As on P's site in Rb2Zn2AsP in P-6m2 (in the growth that favours it most) was studied in r2SCAN+rVV10 with HSE06 band edges, where its formation energy with Fermi level in mid gap equals 0.01 eV.
A magnesium-on-silver antisite defect in AgMgGaSe3 in Cm, No. 8 (in the growth that favours it most) was studied in r2SCAN+rVV10 with HSE06 band edges, where its formation energy with Fermi level in mid gap equals 0.26 eV.
A lanthanum-on-tin antisite defect in La2SnS5 in Pbam, No. 55 (in the growth that favours it most) was studied in r2SCAN with HSE06 band edges (remark: further charges may be stable), where its formation energy with Fermi level in mid gap equals 0.95 eV.
Within r2SCAN+rVV10 with HSE06 band edges, a vacant thallium site in TlSbP2Se6 in P21, No. 4 (in the growth that favours it most) (remark: further charges may be stable) is found to have a formation energy with Fermi level in mid gap of 0.05 eV.